First-principles data

rock-salt yttrium monoxide(001), 12.1 Å thick film / GGA-PBE / mean distance to the closest neighbouring atom: 2.401 angstrom / film thickness t from the outermost nuclear positions: 9.803 angstrom / separation of the closest pair of atoms: 2.388 angstrom
L21 MnRh2Sn(110), 6.6 Å thick film / GGA-PBEsol / mean distance to the closest neighbouring atom: 2.614 angstrom / film thickness t from the outermost nuclear positions: 4.718 angstrom / separation of the closest pair of atoms: 2.538 angstrom
HfTi (space group C2), (100) surface, 14.4 Å film / GGA-PBEsol / mean distance to the closest neighbouring atom: 2.816 angstrom / film thickness t from the outermost nuclear positions: 13.07 angstrom / separation of the closest pair of atoms: 2.697 angstrom
TaTiC2(110) (space group P4/mmm), 8.8 Å thick film / GGA-PBEsol / mean distance to the closest neighbouring atom: 2.118 angstrom / film thickness t from the outermost nuclear positions: 6.662 angstrom / separation of the closest pair of atoms: 2.044 angstrom